Zr₃(AsO₄)₄(O₂)₂ (P1̄, #2) / r²SCAN / elastic constant (C11) 85.6 GPa / elastic constant (C12) 28.4 GPa / elastic constant (C13) 32.5 GPa / elastic constant (C22) 77.2 GPa / elastic constant (C23) 17.4 GPa / elastic constant (C33) 65.7 GPa
Sc-Rh-Au compound Sc₃RhAu₂ (P4/mmm, #123) / r²SCAN / elastic constant (C11) 159 GPa / elastic constant (C12) 115 GPa / elastic constant (C13) 103 GPa / elastic constant (C33) 178 GPa / elastic constant (C44) 48.6 GPa / elastic constant (C66) 47.4 GPa
molybdenum nickel phosphide (Mo₂NiP) (C2/m, #12) / r²SCAN / elastic constant (C11) 439 GPa / elastic constant (C12) 214 GPa / elastic constant (C13) 163 GPa / elastic constant (C22) 386 GPa / elastic constant (C23) 192 GPa / elastic constant (C33) 420 GPa
Ca-Y-Pd compound Ca₂YPd₃ (Cmmm, #65) / r²SCAN / elastic constant (C11) 105 GPa / elastic constant (C12) 51.1 GPa / elastic constant (C13) 44.0 GPa / elastic constant (C22) 101 GPa / elastic constant (C23) 43.8 GPa / elastic constant (C33) 106 GPa
Sr10Fe5WMo4O30 (P-1) / r2SCAN+U / elastic constant (C44) 55.0 GPa / elastic constant (C55) 85.9 GPa / elastic constant (C66) 55.6 GPa / elastic constant (C14) -5.8 GPa / elastic constant (C15) -4.5 GPa / elastic constant (C16) -0.7 GPa
potassium calcium vanadium oxide (K₂CaV₂O₇) (P1̄, #2) / r²SCAN / elastic constant (C45) 0.9 GPa / elastic constant (C46) -0.5 GPa / elastic constant (C56) -5.2 GPa
calcium cerium thorium phosphide (Ca₂CeThP₄) (P2/m, #10) / r2SCAN+rVV10 / elastic constant (C46) 11.6 GPa
lanthanum vanadium oxide (La₃VO₆) (Cmc2₁, #36) / r2SCAN+U / elastic constant (C44) 40.4 GPa / elastic constant (C55) 37.2 GPa / elastic constant (C66) 34.7 GPa
calcium lutetium sulfide (CaLu₂S₄) (Pnma, #62) / r²SCAN / elastic constant (C44) 26.1 GPa / elastic constant (C55) 38.7 GPa / elastic constant (C66) 48.6 GPa
silver aluminum tin selenide (AgAlSnSe₄) (I4̄, #82) / r2SCAN+rVV10 and r2SCAN / elastic constant (C11) 48.4 GPa / elastic constant (C12) 21.5 GPa / elastic constant (C13) 32.2 GPa / elastic constant (C33) 49.5 GPa / elastic constant (C44) 23.8 GPa / elastic constant (C66) 18.8 GPa
Y-Au-Zn compound Y₆AuZn₅ (Cmmm, #65) / r²SCAN / elastic constant (C44) 44.5 GPa / elastic constant (C55) 47.3 GPa / elastic constant (C66) 25.3 GPa
strontium cobalt niobium oxide (Sr₄CoNbO₈) (Cmmm, #65) / r2SCAN+U / elastic constant (C11) 257 GPa / elastic constant (C12) 79.3 GPa / elastic constant (C13) 91.7 GPa / elastic constant (C22) 253 GPa / elastic constant (C23) 75.7 GPa / elastic constant (C33) 259 GPa
silver palladium gallium fluoride (Ag₂PdGaF₆) (P1̄, #2) / r²SCAN / elastic constant (C24) -8.4 GPa / elastic constant (C25) -15.7 GPa / elastic constant (C26) 2.8 GPa / elastic constant (C34) -3.5 GPa / elastic constant (C35) 5.6 GPa / elastic constant (C36) 3.6 GPa
TiTaAu4 (P4/mmm) / r²SCAN / elastic constant (C11) 221 GPa / elastic constant (C12) 121 GPa / elastic constant (C13) 147 GPa / elastic constant (C33) 196 GPa / elastic constant (C44) 70.9 GPa / elastic constant (C66) 42.4 GPa
calcium vanadium fluoride (CaVF₆) (P1̄, #2) / r2SCAN+U / elastic constant (C44) 27.4 GPa / elastic constant (C55) 28.3 GPa / elastic constant (C66) 19.2 GPa / elastic constant (C14) -13.7 GPa / elastic constant (C15) -5.9 GPa / elastic constant (C16) -0.6 GPa
magnesium zinc titanium oxide (MgZnTi₂O₆) (R3, #146) / r²SCAN / elastic constant (C15) 1.2 GPa
cesium potassium manganese fluoride (Cs₂KMnF₆) (I4/mmm, #139) / r2SCAN+U / elastic constant (C11) 63.4 GPa / elastic constant (C12) 34.2 GPa / elastic constant (C13) 20.3 GPa / elastic constant (C33) 73.2 GPa / elastic constant (C44) 15.5 GPa / elastic constant (C66) 22.2 GPa
Ba3MgZn (Cmcm) / r²SCAN / elastic constant (C44) 9.5 GPa / elastic constant (C55) 8.7 GPa / elastic constant (C66) 9.5 GPa
C₁₂H₁₆FNO₄ (P1̄, #2) / r2SCAN+rVV10 / elastic constant (C24) 1.2 GPa / elastic constant (C25) -0.9 GPa / elastic constant (C26) -0.6 GPa / elastic constant (C34) -1.0 GPa / elastic constant (C35) -3.5 GPa / elastic constant (C36) -2.0 GPa
Hf-Ni-Cu-Al compound HfNiCuAl (F4̄3m, #216) / r²SCAN / elastic constant (C11) 217 GPa / elastic constant (C12) 135 GPa / elastic constant (C44) 78.1 GPa
CaIr2Ga3 (Cmcm) / r²SCAN / elastic constant (C11) 122 GPa / elastic constant (C12) 72.8 GPa / elastic constant (C13) 57.7 GPa / elastic constant (C22) 180 GPa / elastic constant (C23) 84.7 GPa / elastic constant (C33) 280 GPa
Sc-Co-Sn compound Sc₂CoSn₆ (Cmmm, #65) / r²SCAN / elastic constant (C44) 38.3 GPa / elastic constant (C55) 60.1 GPa / elastic constant (C66) 42.3 GPa
Ti-Ir-Cu compound Ti₃Ir₂Cu (Cmmm, #65) / r²SCAN / elastic constant (C44) 94.9 GPa / elastic constant (C55) 97.1 GPa / elastic constant (C66) 28.6 GPa
ytterbium manganese phosphide (Yb₂Mn₁₂P₇) (P6̄, #174) / r²SCAN / elastic constant (C11) 184 GPa / elastic constant (C12) 32.8 GPa / elastic constant (C13) 36.8 GPa / elastic constant (C33) 150 GPa / elastic constant (C44) 78.3 GPa